DFT results

Task: estimate the G₀W₀@r²SCAN (with r²SCAN's spin-orbit coupling added) result for InAsO3 (Pnma, No. 62).
Answer: calculated direct QP gap (G₀W₀+SOC) 4.01 eV and calculated difference between the direct and fundamental band gaps (G0W0+SOC) 0.12 eV

Q: What does G₀W₀@r²SCAN (with r²SCAN's spin-orbit coupling added) give for Lu2Sc2O4(OH)2Se (R-3m, No. 166)?
A: The calculated direct QP gap (G₀W₀+SOC) is 3.01 eV and the calculated difference between the direct and fundamental band gaps (G0W0+SOC) is 0.00 eV.